Task: estimate the SevenNet-l3i5 (machine-learned potential) result for PtPdRb₂O₄ [Amm2].
Answer: conventional cell volume 367.8 Å³ and number of formula units Z 2

Q: What does DFT-HSE06 give for Sc2InAlN4 [P4mm]?
A: The conventional cell volume is 87.79 Å³, the number of atoms in the cell is 8 and the volume per atom is 10.97 Å³.

Q: What does DFT-PBEsol give for Ti₃GeO [Pm3̄m]?
A: The conventional cell volume is 66.47 Å³ and the number of atoms in the cell is 5.

Task: estimate the r2SCAN+rVV10 result for K3Mo10O30 [C2/m].
Answer: conventional cell volume 1185 Å³ and number of formula units Z 2

Q: What does optB86b-vdW give for C40 tantalum disilicide?
A: The conventional cell volume is 131.1 Å³ and the number of atoms in the cell is 9.

Task: estimate the DFT-r2SCAN result for RhPdCuIn [F-43m].
Answer: conventional cell volume 238.2 Å³, number of atoms in the cell 16 and volume per atom 14.89 Å³

Q: What does DFT-r2SCAN give for Bi₂Au₃Cd₅Pd₈ [Cm]?
A: The conventional cell volume (Z = 2) is 643.5 Å³.

Task: estimate the DFT-PBEsol result for Ta3WO6 [R3].
Answer: conventional cell volume (hexagonal axes, 30 atoms) 333.5 Å³

Task: estimate the DFT-r2SCAN result for GdAg2Au [Pmmn].
Answer: conventional cell volume 162.5 Å³ and number of formula units Z 2

Task: estimate the DFT-r2SCAN result for Mg₃GeO₅ [P2₁/m].
Answer: conventional cell volume 721.4 Å³ and number of atoms in the cell 72

Q: What does DFT-PBE give for ordered Zr₀.₇₅Ti₀.₂₅O₂ [P4̄3m]?
A: The conventional cell volume is 133.5 Å³ and the number of atoms in the cell is 12.

Q: What does r2SCAN+U give for W₈SnCr₇Sr₁₆O₄₈ [R3]?
A: The conventional cell volume (hexagonal axes, Z = 3) is 2964 Å³.

Q: What does PET-MAD-S 1.6 (machine-learned potential) give for CoSc₃C₄ [Immm]?
A: The conventional cell volume is 176.2 Å³ and the number of atoms in the cell is 16.

Q: What does PET-MAD-S 1.6 (machine-learned potential) give for ReSTe [F4̄3m]?
A: The conventional cell volume is 1023 Å³ and the number of atoms in the cell is 48.

Q: What does DFT-r2SCAN give for NiPtIr₂ [I4̄m2]?
A: The conventional cell volume (Z = 2) is 108.7 Å³.

Q: What does DFT-PBEsol give for Pt4GeSi [P4/mmm]?
A: The conventional cell volume is 95.55 Å³, the number of atoms in the cell is 6 and the volume per atom is 15.92 Å³.

Q: What does DFT-r2SCAN give for AgAcOSe [P4/nmm]?
A: The conventional cell volume is 171.1 Å³ and the number of formula units Z is 2.

Task: estimate the MACE-MPA-0 (machine-learned potential) result for Ca3Al3Ge2NbO14 [P321].
Answer: conventional cell volume (23 atoms) 293.0 Å³ and volume per atom 12.74 Å³

Q: What does PW91 give for Nb₂CSn MAX phase?
A: The conventional cell volume is 129.5 Å³ and the number of formula units Z is 2.

Task: estimate the DFT-r2SCAN result for Pb₂ScNbO₆ (PSN) [P4/mmm].
Answer: conventional cell volume 134.4 Å³ and number of atoms in the cell 10

Q: What does DFT-PBE give for Cs₄HFI₂ [Cmmm]?
A: The conventional cell volume (16 atoms) is 702.5 Å³.

Task: estimate the r2SCAN+rVV10 result for GaAgSiTe₄ [I4̄].
Answer: conventional cell volume (Z = 2) 434.7 Å³

Q: What does DFT-PBE give for CoRuWTi [P4mm]?
A: The conventional cell volume (4 atoms) is 55.96 Å³.

Q: What does DFT-PBEsol give for Sn₂RhCa [P2₁/m]?
A: The conventional cell volume (Z = 2) is 173.5 Å³.

Q: What does DFT-PBEsol give for Pb₂SiC [P3m1]?
A: The conventional cell volume (Z = 2) is 166.0 Å³.

Task: estimate the r2SCAN+U result for La4CoO8 [Cmmm].
Answer: conventional cell volume 358.5 Å³ and number of formula units Z 2

Task: estimate the PET-MAD-S 1.6 (machine-learned potential) result for K₅H₃F₂ [C2/m].
Answer: conventional cell volume 411.6 Å³, number of atoms in the cell 20 and volume per atom 20.58 Å³

Q: What does DFT-HSE06 give for Mg6TiO8 [Fm-3m]?
A: The conventional cell volume (Z = 4) is 597.6 Å³ and the volume per atom is 9.960 Å³.

Task: estimate the PET-OMat-S (machine-learned potential) result for SrPd2Ga3 [P6/mmm].
Answer: conventional cell volume (Z = 1) 116.0 Å³

Task: estimate the DFT-r2SCAN result for Nb6Mo5Pt [Immm].
Answer: conventional cell volume 399.6 Å³ and number of atoms in the cell 24

Q: What does PET-OMAD-S (machine-learned potential) give for Hf3TiC4 [Pm-3m]?
A: The conventional cell volume is 93.95 Å³, the number of formula units Z is 1 and the volume per atom is 11.74 Å³.

Task: estimate the DFT-PBEsol result for NiCoSi [Pnma].
Answer: conventional cell volume 125.3 Å³, number of atoms in the cell 12 and volume per atom 10.44 Å³